{"compound": "Mn2Cu4InSn", "space_group": "R-3m", "method": "r²SCAN", "average QTAIM charge of Mn [e]": 0.64, "average QTAIM charge of Cu [e]": -0.36, "average QTAIM charge of In [e]": 0.15, "average QTAIM charge of Sn [e]": 0.00}
{"compound": "Li2CeYF8", "space_group": "I-4", "method": "r2SCAN+U", "minimum lithium–fluorine bond distance d_min [Å]": 1.89, "minimum yttrium–fluorine bond distance d_min [Å]": 2.25, "minimum cerium–fluorine bond distance d_min [Å]": 2.37}
{"compound": "Zr2PN", "space_group": "P6_3/mmc", "method": "r²SCAN", "interband ε2 at 0.5 eV": 57, "interband ε2 at 0.75 eV": 49, "interband ε2 at 1 eV": 40, "interband ε2 at 1.25 eV": 31, "interband ε2 at 1.5 eV": 25, "interband ε2 at 2 eV": 18}
{"compound": "SrCa2Zn2Ga2", "space_group": "R-3m", "system": "(11-20)-oriented surface, 4.5-Å-thick slab", "method": "GGA-PBEsol", "calculated band gap Eg [eV]": 0.00}
{"compound": "LaRh2P", "space_group": "Cmcm", "method": "r²SCAN", "shear modulus [GPa]": 55.7, "Young's modulus [GPa]": 148, "Poisson's ratio (μ)": 0.33, "theoretical density [g/cc]": 8.52, "modulus of hydrostatic compression [GPa]": 142, "universal anisotropy index A^U": 0.38}
{"compound": "Sn3Te", "space_group": "P4/mmm", "system": "lead-for-tin substitution (Pb_Sn) (next to 4 Sn and 2 Te), 1 of 24 replaced", "method": "AM05", "density of electronic states g(E) within roughly 0.4 eV on either side of the Fermi level [states/eV per atom]": 0.457}
{"compound": "Hf3Fe2Ni", "space_group": "I4/mmm", "system": "I4/mmm order with 67% unlike pairs", "method": "WC", "remark": "doubtful: it includes the strain energy of another functional's geometry", "E − E(P4/mmm ordering) [meV/atom]": 3.603}
{"compound": "MnPd8Bi2", "space_group": "Immm", "method": "r²SCAN", "number of electrons in occupied 6p states per Bi atom": 3.1, "occupied Bi 6p band center relative to the Fermi level [eV]": -4.00}
{"compound": "CdZnGe2Bi4", "space_group": "I-4", "system": "biaxially strained by -4.5% in the (001) plane", "method": "GGA-PBEsol", "lowest ω_opt(Γ) (< 0 if imaginary) [cm-1]": 12.96}
{"compound": "Sr2CaGe2", "space_group": "P4/mbm", "method": "r²SCAN", "number of interstitial electrons per formula unit": 0.26}
{"compound": "Ag2GeTe2Se", "space_group": "Imm2", "method": "r2SCAN+rVV10", "bulk modulus B [GPa]": 50}
{"compound": "Ca2Mn2As2N", "space_group": "I4/mmm", "method": "r²SCAN", "absolute value of eQV_zz/h at the manganese nucleus [MHz]": 53.7, "highest nuclear quadrupole resonance frequency of manganese [MHz]": 16.1, "arsenic electric field gradient (Vzz) [×10²¹ V/m²]": 4.60, "electric field gradient asymmetry η at the arsenic nucleus": 0.00, "absolute value of eQV_zz/h at the arsenic nucleus [MHz]": 34.6, "highest nuclear quadrupole resonance frequency of arsenic [MHz]": 17.3}
{"compound": "NH4LuP2O7", "space_group": "P21/c", "method": "r²SCAN", "ΔE_hull [meV/atom]": 0.0, "energy of cohesion [eV atom⁻¹]": 5.10, "theoretical density [g/cc]": 3.51}
{"compound": "La2SiO4Se", "space_group": "Pbcm", "method": "r²SCAN", "high-frequency relative permittivity": 4.85, "lattice contribution to the permittivity ε_latt": 20.5, "optical index n": 2.20, "n_max − n_min": 0.016, "reflectivity below the band gap": 0.141, "optical polarizability [Å³ per formula unit]": 17.4}
{"compound": "Ag2Te3", "space_group": "Fdd2", "system": "(130)-oriented surface", "method": "r2SCAN+rVV10", "work function φ [eV]": 4.87}
{"compound": "SrNbO3", "space_group": "Imma", "method": "r²SCAN", "number of electrons in occupied 4d states per Nb atom": 3.0, "occupied Nb 4d band center relative to the Fermi level [eV]": -5.55, "number of electrons in occupied 2p states per O atom": 5.0, "occupied O 2p band center relative to the Fermi level [eV]": -6.14}